| Formula | Space group | Functional | Result |
|---|---|---|---|
| In25Se24 | P-31m | r2SCAN+rVV10 | volume of the unit cell 1528 Å³; number of atoms in the cell 49 |
| Ca3NbO4 | Pm-3m | GGA-PBEsol | volume of the unit cell (8 atoms) 99.02 Å³ |
| PbCd2Se2S | Cm | MS1 | volume of the unit cell 373.0 Å³; number of atoms in the cell 12 |
| LiZnFeF6 | P4_2nm | r2SCAN+U | volume of the unit cell 198.4 Å³; number of formula units Z 2; volume per atom 11.02 Å³ |
| MgSnBi2 | R3m | PET-MAD-S 1.6 (machine-learned potential) | volume of the unit cell (hexagonal axes, 12 atoms) 449.1 Å³ |
| Sc3MgSi | P4/nmm | r²SCAN | volume of the unit cell (Z = 4) 428.2 Å³ |
| K2Li2PbO4 | C2/m | r²SCAN | volume of the unit cell (18 atoms) 242.6 Å³; volume per atom 13.48 Å³ |
| La3Ga2Sn2 | Immm | r²SCAN | volume of the unit cell 400.8 Å³; number of formula units Z 2 |
| CaZnW2O8 | I-4 | PET-OMAD-S (machine-learned potential) | volume of the unit cell (Z = 2) 282.0 Å³; volume per atom 11.75 Å³ |
| spinel Ni3S4 | - | B3LYP | volume of the unit cell 929.6 Å³; number of formula units Z 8 |
| Mo2N | Pmmn | GGA-PBEsol | volume of the unit cell (Z = 2) 70.57 Å³ |
| Ag2ZnSiO4 | I-4 | r²SCAN | volume of the unit cell (Z = 2) 207.1 Å³ |